Computed values

According to PBE0, a vacancy of Zn next to a vacancy of Zn in wurtzite ZnO in P63mc (remark: the host may rearrange around v_Zn–v_Zn(0)) has a pair binding energy (> 0 is attractive) for (v$_{Zn}$-v$_{Zn}$)$^{0}$ from v$_{Zn}^{0}$ + v$_{Zn}^{0}$ of 1.48 eV.

At the r2SCAN level, the C–C complex (C$_{O}$–C$_{O}$) in monoclinic zirconium(IV) oxide in #14 (remark: C_O–C_O(+6) may not be converged; a level of C_O–C_O may be missing) shows a pair binding energy (> 0 is attractive) for (C$_{O}$-C$_{O}$)$^{6+}$ from C$_{O}^{3+}$ + C$_{O}^{3+}$ of 1.86 eV.

According to HSE06, Ga on Si's site next to a vacancy of C in 4H-SiC in P63mc has a pair binding energy (> 0 is attractive) for Fermi energy at the valence band edge of 1.69 eV, a pair binding energy (> 0 is attractive) for Fermi energy at mid-gap of 1.91 eV, a pair binding energy (> 0 is attractive) for Fermi energy at the conduction band edge of -0.04 eV and a pair binding energy (> 0 is attractive) for neutral pair from neutral constituents of 3.02 eV.

At the HSE06 level, the vacancy–Sn complex (v$_{Ga}$–Sn$_{Ga}$) in monoclinic gallium sesquioxide (remark: Sn_Ga–v_Ga(+2) can rearrange into a lower defect; the host may rearrange around Sn_Ga–v_Ga(+2); Sn_Ga–v_Ga can rearrange into a lower defect; v_Ga(+2) can rearrange into a lower defect; the host may rearrange around v_Ga(+2); v_Ga can rearrange into a lower defect) shows a pair binding energy (> 0 is attractive) for Fermi level at the host's own trapped hole's level of 0.21 eV.